Computed values

| Formula | Symmetry | Case | Functional | Remark | Result | observed |
|---|---|---|---|---|---|---|
| F8Sn2V | C2/m | - | r2SCAN+U+rVV10 | - | field gradient Vzz (Sn) -14.9 ×10²¹ V/m²; field gradient's asymmetry (Sn) 0.39; field gradient Vzz (V) 3.76 ×10²¹ V/m²; field gradient's asymmetry (V) 0.06; quadrupole coupling size (V) 4.73 MHz; highest NQR line (V) 1.01 MHz | - |
| As4HfNi4Ti2 | Pm | hole-type charge carriers | r2SCAN + SOC | The undoped crystal's own electrons and holes change the coefficient by 10 μV/K or more up to 10²⁰ per cm³ at 300 K, up to 10²¹ at 600 K and up to 10²¹ at 900 K, and the second set's often at heavier doping and lower temperature too. Those values, of which some even have their sign reversed, hang on the overlap, and on giving electrons and holes the same relaxation time. r2SCAN can close a real gap. HSE06 gives these bands no gap | highest power factor over relaxation time (300 K) 1.8 ×10¹⁰ W/(m K² s); highest power factor over relaxation time (600 K) 1.7 ×10¹⁰ W/(m K² s); highest power factor over relaxation time (900 K) 0.84 ×10¹⁰ W/(m K² s) | - |
| AlGa2SbTe3 | Cm | - | DFT-r2SCAN | - | lowest optical phonon at the zone centre (negative if imaginary) 32.18 cm⁻¹ | - |
| SrCa2LaPd | P4/mmm | - | DFT-r2SCAN | - | mean Bader charge (Sr) 0.72 e; mean Bader charge (Ca) 1.15 e; mean Bader charge (La) -0.06 e; mean Bader charge (Pd) -2.96 e | - |
| CuPd5Zr6 | P-1 | - | DFT-r2SCAN | - | states at the Fermi level 0.79 per eV per atom | - |
| Cr0.5Mn0.5B4 | Pnnm | randomly substituted solid solution | DFT-r2SCAN | - | mixing energy 2.0 meV/atom; interaction parameter 0.039 eV per shared site; net spin moment 0.00 μB/atom; density 4.43 g/cm³; volume above Vegard's law 0.0 % | - |
| Li3Ca2PN4 | P21/m | - | an estimate of Ce³⁺'s light (r2SCAN+U ΔSCF and a learned potential's force constants, scaled to measurement) | in a strongly distorted host | estimated energy of Ce³⁺'s 5d-4f emission 1.14 eV | - |
| orthorhombic Sb2Se3 | Pnma | Br on Se's site, site 4c at 0.24 0.25 0.23 | r2SCAN+rVV10 with HSE06 band edges | The perfect crystal gains by a distortion that a defect or a carrier set off in another calculation, so it is probably unstable at 0 K, and these numbers are for the undistorted form | transition level above valence band (+1/-1) 0.55 eV; transition level below conduction band (+1/-1) 0.33 eV | - |
| TaNbAu | P21/m | - | DFT-r2SCAN | - | states at Fermi level with spin-orbit coupling 0.66 per eV per atom | - |
| GeInSe | R-3m | - | r2SCAN+rVV10 | - | distance to the next valence band 0.41 eV | - |
| SrCoO3 | R-3m | - | r2SCAN+U | - | absorption of a small sphere in water (400 to 700 nm) 46 μm²/μm³; absorption of a small sphere in water (700 to 1350 nm) 8.9 μm²/μm³ | - |
| InNbO4 | P2/c | interstitial Nb | r2SCAN with HSE06 band edges | - | unpaired electrons (charge +5) 0.00; unpaired electrons (charge +4) 1; unpaired electrons (charge +2) 1; unpaired electrons (charge 0) 1; unpaired electrons (charge -1) 0.00 | - |
| Bi2PSbSr6 | P21/c | - | DFT-HSE06 | - | calculated band gap 1.05 eV | - |
| IrMoPtV | Pmmm | - | DFT-r2SCAN | - | resistivity times mean free path along worst axis 9.27 ×10⁻¹⁶ Ω m² | - |
| Cs2Cu2O6Pu | C2/m | - | r2SCAN+U | - | volume 17.9 Å³/atom | - |
| SSe7Y4 | P1 | - | DFT-r2SCAN | - | elastic constant (C11) 118 GPa; elastic constant (C12) 55.7 GPa; elastic constant (C13) 46.1 GPa; elastic constant (C22) 124 GPa; elastic constant (C23) 37.5 GPa; elastic constant (C33) 158 GPa | - |
| PtS2SeSnTe | C2/m | - | HSE12s | - | calculated band gap 0.98 eV | - |
| Yb2Cr2C3 | C2/m | - | DFT-r2SCAN | - | shear modulus 58.8 GPa; Young's modulus 153 GPa; Poisson ratio 0.30; density 8.65 g/cm³; hydrostatic bulk modulus 125 GPa; universal anisotropy index 1.4 | - |
| rock-salt lanthanum phosphide | Fm-3m | - | B3LYP | - | calculated band gap 0.79 eV | - |
| Au2CsK2P2Rb | Pm | +1% biaxial strain in the (001) plane | r2SCAN+D3(BJ) | - | volume 30.2 Å³/atom | - |
| CoGeMnNi | F-43m | - | DFT-r2SCAN | - | unscreened plasma energy of free electrons 5.67 eV; lowest plasmon 16.58 eV; sunlight absorbed by an opaque piece 48 %; daylight through a 10 nm film 24 %; mean interband ε2 from 800 to 2500 nm 5.7 | - |
| Zr2NbS6 | C2/m | - | r2SCAN+rVV10 | - | formation energy -1.55 eV/atom | - |
| HfMoP | P-62m | - | the RPA on a reaction (on r2SCAN's orbitals) | - | energy given off on taking up solid S by the RPA 1.82 eV per S atom | - |
| KAg3Cl6 | Cmmm | - | DFT-HSE06 | - | calculated band gap 0.00 eV | - |
| Ir6NbTa | P-3m1 | 2 + 2 superlattice | LAK | doubtful: it includes the strain energy of another functional's geometry | formation energy -0.73 eV/atom | - |
| amorphous Ge44Te56 | - | - | r2SCAN+rVV10 | a learned potential made the glass | harmonic heat capacity (500 K) 0.238 J/(g K); harmonic heat capacity (600 K) 0.239 J/(g K) | - |
| SrPdGe3 | I4mm | - | DFT-r2SCAN | - | electron phonon coupling lambda 0.51; three lowest branches share of lambda 33 %; superconducting temperature 1.1 K; superconducting temperature anisotropic 1.1 K; superconducting temperature by McMillan's formula 1.2 K; superconducting temperature by Allen and Dynes formula 1.2 K | superconducting temperature 1.49 K (BaNiSn3 type, heat capacity) |
| Cl12InSbTl4 | P4/mmm | - | r2SCAN+rVV10 | - | field gradient Vzz (Sb) 1.53 ×10²¹ V/m²; field gradient's asymmetry (Sb) 0.00; quadrupole coupling size (Sb) 20.1 MHz; highest NQR line (Sb) 6.04 MHz | - |
| HgMgP4Sn2 | I-4 | - | DFT-r2SCAN | signs depend on the cell's orientation | second-harmonic coefficient (d14) 108 pm/V; second-harmonic coefficient (d31) -0.76 pm/V | - |
| a-(ZrO2)0.678(Ta2O5)0.13(GeO2)0.192 | - | - | r2SCAN with HSE06's shift | a learned potential made the glass | calculated Tauc gap 4.973 eV; refractive index at 633 nm 2.100 | - |
| CsAlO2 (cesium aluminate) | Fd-3m | hole-type charge carriers | HSE06 + SOC | - | Seebeck coefficient at 300 K (doping 1e+18 per cm³) 752 μV/K; Seebeck coefficient at 300 K (doping 1e+19 per cm³) 553 μV/K; Seebeck coefficient at 300 K (doping 1e+20 per cm³) 355 μV/K; Seebeck coefficient at 300 K (doping 1e+21 per cm³) 158 μV/K | - |
| LiInP2O7 (lithium indium diphosphate) | P21 | at 300 K | DFT-r2SCAN | - | lattice thermal conductivity 2.8 W/(m K); isotopically pure lattice thermal conductivity 2.8 W/(m K); lattice thermal conductivity in 100 nm grains 1.9 W/(m K); lattice thermal diffusivity 1.3 mm²/s; isochoric heat capacity 2.13 MJ/(m³ K); heat capacity weighted anharmonic linewidth percent of frequency 2.7 | - |